| Crystal | Symmetry | Case | Theory | Remark | Result | measured |
|---|---|---|---|---|---|---|
| half-Heusler FeNbSb | - | - | BLYP | - | volume 18 Å3/atom | - |
| AlSbO4 | Cmmm | at 300 K | r²SCAN | - | κ_lat 45 W/mK; isotopically pure lattice thermal conductivity 45 W/mK; lattice thermal conductivity at a grain size of 100 nm 23 W/mK; lattice heat diffusivity 16 mm²/s; volumetric specific heat at constant volume 2.77 MJ/(m³ K); anharmonic phonon linewidth as a percentage of phonon frequency (weighted by heat capacity) 0.76 | - |
| ZrFe4Au | F-43m | -1.5% biaxial strain in the (001) plane, other dimensions held | r²SCAN | - | lowest zone-center optical phonon frequency (negative if imaginary) 121.9 cm⁻¹ | - |
| Sr2RhHfO6 | Fm-3m | - | r²SCAN | - | average spin moment per Rh atom including induced moments 1 Bohr magnetons | - |
| Fe2YBa3O9 | P-3m1 | - | r2SCAN+U | - | NN Fe–O separation 1.88 Å; NN Y–O separation 2.21 Å; NN Ba–O separation 2.80 Å | - |
| InNiMg4 | Immm | - | r²SCAN | - | volume-normalised absorption cross-section of a small spherical particle in water over 400–700 nm 10 μm²/μm³; volume-normalised absorption cross-section of a small spherical particle in water over 700–1350 nm 2.5 μm²/μm³ | - |
| CoZrH3 | Cmcm | - | r²SCAN | - | shear modulus of elasticity 84 GPa; elastic modulus 212 GPa | - |
| GaCuGeTe4 | I-4 | (101) facet, Te-terminated, with Ge beneath, from the bulk band edges | HSE | - | surface ionization potential 5.6 eV | - |
| Ga2RuY | P21/m | - | r²SCAN | - | ρλ along the worst axis 23.1 ×10⁻¹⁶ Ω m² | - |
| Hf3N4 | C2/m | Sc_Hf, Wyckoff position 4i (0.23, 0, 0.73), at the chemical potential limit that most favours the defect | r2SCAN with HSE06 band edges | - | E_form at the VBM (q = 0) 2.58 eV; E_form at the VBM (q = -1) 2.58 eV | - |
| monoclinic As2Te3 | - | - | HSE | - | computed band gap E_g 0.8 eV | band gap 1.0 eV (monoclinic, 0 K) |
| a-W0.76Al0.24 | - | - | r²SCAN | a learned potential made the glass; some cells are partly ordered; this method failed its lab check | κ_total at 300 K 4.83 W/mK; κ_el(300 K) 4.35 W/mK; κ_L(300 K) 0.48 W/mK | - |
| Sc2FePd | P4/mmm | - | r²SCAN | - | absorptive part of the interband relative permittivity at 0.5 eV 20; absorptive part of the interband relative permittivity at 0.75 eV 23; absorptive part of the interband relative permittivity at 1 eV 29; absorptive part of the interband relative permittivity at 1.25 eV 27; absorptive part of the interband relative permittivity at 1.5 eV 20; absorptive part of the interband relative permittivity at 2 eV 12 | - |
| Rh2MnLi2O5 | P3m1 | - | r2SCAN+U | - | magnetization M 0.0 μB/atom | - |
| In2Bi2Se5 | P-3m1 | free carriers (electrons) | r2SCAN+SOC | The undoped crystal's own electrons and holes change the coefficient by 10 μV/K or more up to 10²¹ per cm³ at 300 K, up to 10²¹ at 600 K and up to 10²¹ at 900 K, and the second set's often at heavier doping and lower temperature too. Those values, of which some even have their sign reversed, hang on the overlap, and on giving electrons and holes the same relaxation time. r2SCAN can close a real gap. HSE06 gives these bands no gap | S (900 K, doping 1e+19 cm⁻³) -4 uV/K; S (900 K, doping 1e+21 cm⁻³) -38 uV/K | - |
| GaZr2C | R3m | - | PET-OMat-S (machine-learned potential) | - | elastic stiffness c44 61.90 GPa; ν_H 0.244; polycrystalline longitudinal sound velocity 5.690 km s⁻¹; polycrystalline shear wave velocity 3.309 km s⁻¹; Θ_D (elastic) 423.7 K | - |
| As2Se2S | C2/m | - | r2SCAN+rVV10 | - | ratio of bulk modulus to shear modulus 1.28; longitudinal wave velocity 3.29 km s⁻¹; transverse wave speed c_T 2.04 km s⁻¹; Debye-averaged speed of sound 2.25 km s⁻¹; Debye temperature 233 K; κ_min 0.50 W/mK | - |
| Co2KAs2 | I4/mmm | - | HSE | - | volume 19 Å3/atom | - |
| LiSiBO4 | I-4 | - | r²SCAN | without LO-TO splitting | highest Γ-point phonon frequency 1003 cm⁻¹ | - |
| In2Rh2RuHf | P4mm | - | GGA-PBEsol | - | computed band gap E_g 0.0 eV | - |
| ordered Sn0.5Ge0.5O2 | Cmmm | - | r²SCAN | - | electron effective mass along [001] 0.20 m_0; electron effective mass along a 0.24 m_0; electron effective mass along the b axis 0.26 m_0 | - |
| ZnGa2Te4 | I-42m | at 600 K | r2SCAN+rVV10 | - | a-axis κ_ph within one 100 nm crystallite 2.3 W/mK; κ_L ∥ b (within one 100 nm grain) 2.3 W/mK; lattice contribution to the thermal conductivity along c within one grain of size 100 nm 1.6 W/mK | - |
| Ni3Sr4O10 | Cmce | - | r²SCAN | - | magnetization M 0.0 μB/atom | - |
| Ir2ZnAl8 | C2/m | - | r²SCAN | - | average Bader charge of Ir -5.25 e; average Bader charge of Zn -1.20 e; average Bader charge of Al 1.54 e | - |